When the LTON (103) surface [I2₁2₁2₁, #24] is calculated with r²SCAN, the γ_surf is 1.36 J/m^2.

When the Al₆CoGa₂ (101̄0) surface [P6̄2m, #189] (film thickness 5.9 Å) is calculated with LDA (remark: doubtful: it includes the strain energy of another functional's geometry), the γ_surf is 1.12 J/m^2.

When the O₉Sc₂V₄ (011̄1) surface [P3̄c1, #165] is calculated with r²SCAN, the γ_surf is 1.52 J/m^2.

We ran r²SCAN on the Pd₂Si₃Y₃ (130) surface [Cmcm, #63] and found that its γ_surf is 1.37 J/m^2.

When the (20-21) surface of Zn2AuInO4 [P-6m2] is calculated with r²SCAN, the γ_surf is 1.16 J/m^2.

We ran HISS on the Al₄Ni₅Zr (110) surface [P4/mmm, #123] (film thickness 4.1 Å) (remark: doubtful: it includes the strain energy of another functional's geometry) and found that its γ_surf is 1.72 J/m^2.

We ran r²SCAN+rVV10 on the PbTe₂ (111) surface [I4/mcm, #140] and found that its γ_surf is 0.38 J/m^2.

When the (110) surface of Sc4TiN5 [I4/mmm] (ending in Sc4TiN5 over Sc4TiN5) is calculated with r²SCAN, the γ_surf is 1.32 J/m^2.

When the (010) surface of Sc2Ti3Ge4 [Pnma] is calculated with r²SCAN, the γ_surf is 1.48 J/m^2.

We ran r²SCAN+U+rVV10 on the chromium(III) bromide (101̄7) surface [R3̄, #148] (top layer Br, then Br, Br, Cr, Br and Cr) and found that its γ_surf is 0.30 J/m^2.

When the CsLiMnS₂ (001) surface [I4̄m2, #119] is calculated with r²SCAN, the γ_surf is 0.30 J/m^2.

We ran r²SCAN+rVV10 on the w-boron monoarsenide (213̄0) surface and found that its γ_surf is 1.54 J/m^2.

We ran r²SCAN on the orthorhombic perovskite O₃OsSr (010) surface and found that its γ_surf is 1.35 J/m^2.

We ran r²SCAN on the AgAs₂La (100) surface [Pbcm, #57] (top layer LaAs, then Ag) and found that its γ_surf is 0.85 J/m^2.

When a (101̄0)-oriented surface of cesium dibromoiodate(I) [R3̄m, #166] (film thickness 14.8 Å) is calculated with r²SCAN+D4+SOC (remark: doubtful: it includes the strain energy of another functional's geometry), the γ_surf is 0.15 J/m^2.

We ran r²SCAN on the Be₂GeP₄Sn (114) surface [I4̄, #82] (remark: may be polar) and found that its γ_surf is 1.15 J/m^2.